First-principles data

r²SCAN+rVV10 run on Rh(111)/Hf-terminated HfB2(0001) finished: spacing = 2.25 Å
r²SCAN+DMFT at 600 K with a fixed double counting, paramagnetic run on NbMnSi [Pnma], double counting: fixed, bands: r2scan, kelvin: 600 finished: paramagnet's gap by DMFT = 0.0 eV, paramagnet's largest lasting local moment along one axis by DMFT = 1.55 μB, largest instantaneous local moment along one axis by DMFT = 2.38 μB
r²SCAN+rVV10 run on Cs6K3AlSb4 [P63/mmc] finished: rms displacement at 298 K (Sb, c) = 0.158 Å, rms displacement at 298 K (Sb, perpendicular to c) = 0.136 Å
r2SCAN run on NaZn13 [Fm-3c] finished: unscreened plasma energy of free electrons = 3.83 eV, lowest plasmon = 11.54 eV, plasmonic quality −ε1/ε2 at 633 nm = 0.45, sunlight absorbed by an opaque piece = 29 %, daylight through a 10 nm film = 10 %, mean interband ε2 from 800 to 2500 nm = 60